We ran r2SCAN on CsBa2Zn2F9 (space group R3m, no. 160) and found that its r2SCAN gap without the coupling is 5.81 eV.
When LiSrN (space group Pnma, no. 62) is calculated with r2SCAN, the energy above hull is 0.0 meV/atom, the cohesive energy is 3.33 eV/atom and the density is 3.64 g/cm³.
When TaNi2B4 (space group Immm, no. 71) is calculated with r2SCAN, the calculated band gap is 0.00 eV.
We ran r2SCAN+U on CdNi2F6 (space group P-31m) and found that its volume is 12.4 Å³/atom.
We ran r2SCAN on TiRhCu2Ni2 (space group Imm2, no. 44) and found that its bulk modulus is 205 GPa.
We ran r2SCAN on Na5InS4 (space group P21/m, no. 11) and found that its bulk over shear modulus is 2.31, its longitudinal sound speed is 4.07 km/s, its transverse sound speed is 2.13 km/s, its mean sound speed is 2.38 km/s, its Debye temperature is 249 K and its minimum lattice thermal conductivity is 0.57 W/(m K).
We ran r2SCAN + SOC on electron carriers in Ti9SnO20 (space group C2/m, no. 12) and found that its Seebeck coefficient at 600 K (doping 1e+18 per cm³) is -792 μV/K, its Seebeck coefficient at 600 K (doping 1e+19 per cm³) is -594 μV/K, its Seebeck coefficient at 600 K (doping 1e+20 per cm³) is -396 μV/K and its Seebeck coefficient at 600 K (doping 1e+21 per cm³) is -199 μV/K.
When the (1 1 -1) surface plane of Zn2Si2As3P (space group C2, no. 5) (terminated by SiAs over ZnAs, from the bulk band edges) is calculated with HSE06, the surface ionization energy is 5.53 eV.
We ran DD-RSH-CAM on an Al_Ge center in Hf3GeO8 (space group P-43m, no. 215) and found that its transition level above valence band (+1/-1) is 1.87 eV and its transition level below conduction band (+1/-1) is 5.33 eV.
When Mg0.25Zn0.75O/ZnO, pseudomorphic on ZnO(10−10) is calculated with HSE06 + SOC, the electron barrier from the first layer into the second is -0.316 eV, the calculated first layer's gap is 3.019 eV and the calculated second layer's gap is 2.471 eV.
We ran r2SCAN on barium metatantalate (space group Pbam, no. 55) (at 600 K) and found that its cubic forces at classical thermal displacements percent of harmonic is 20, its four phonon percent of heat carrying phonons scattering is 13 and its tunnelling percent of conductivity is 26.
When Fe4Ga (space group I4/m) is calculated with r2SCAN, the plasma frequency is 6.20 eV, the rms Fermi velocity is 5.32 ×10⁵ m/s, the resistivity times mean free path is 9.24 ×10⁻¹⁶ Ω m², the lowest plasma frequency is 6.20 eV, the highest plasma frequency is 6.21 eV and the resistivity times mean free path along best axis is 9.22 ×10⁻¹⁶ Ω m².
We ran r2SCAN+U on Ra2YMoO6 (space group Immm, no. 71) and found that its Neel temperature is 6.9 K, its mean field temperature is 10 K, its Curie Weiss temperature is -16 K, its magnon bandwidth is 6.7 meV, its fastest magnon speed is 5.6 km/s and its slowest magnon speed is 1.1 km/s.
When BaAg2SiSe2S2 (space group C2, no. 5) is calculated with r2SCAN+rVV10 and r2SCAN, the strongest Raman line is 304 cm-1, the strongest Raman line percent of area is 37, the strongest Raman line efficiency is 1000 ×10⁻⁹ per cm per sr, the total Raman efficiency is 2800 ×10⁻⁹ per cm per sr and the mean electronic permittivity is 6.18.
When TlBaUSe4 (space group I4mm, no. 107) is calculated with r2SCAN+rVV10, the calculated least direct gap is 0.97 eV and the calculated band gap with spin-orbit coupling is 0.72 eV.
When Cu5V2O8 (space group P-4) is calculated with r2SCAN+U, the bulk modulus is 83 GPa.